At the r²SCAN with HSE06's shift level, a-Zr$_{0.53}$Y$_{0.33}$Hf$_{0.14}$O$_{1.245}$N$_{0.393}$ (remark: a learned potential made the glass) shows a calculated optical band gap (Tauc) of 3.636 eV and an index of refraction at 633 nm of 2.266. At the r²SCAN with HSE06's shift level, a-(ZrO$_{2}$)$_{0.718}$(Y$_{2}$O$_{3}$)$_{0.199}$(Ta$_{2}$O$_{5}$)$_{0.083}$ (remark: a learned potential made the glass) shows a calculated optical band gap (Tauc) of 5.006 eV and an index of refraction at 633 nm of 2.129. According to r²SCAN with HSE06's shift, a-Al$_{0.52}$La$_{0.48}$O$_{0.734}$N$_{0.51}$ (remark: a learned potential made the glass) has a calculated optical band gap (Tauc) of 3.646 eV and an index of refraction at 633 nm of 2.147. At the r²SCAN with HSE06's shift level, a-(HfO$_{2}$)$_{0.78}$(Y$_{2}$O$_{3}$)$_{0.099}$(ZrO$_{2}$)$_{0.121}$ (remark: a learned potential made the glass) shows a calculated optical band gap (Tauc) of 5.37 eV and an index of refraction at 633 nm of 2.107.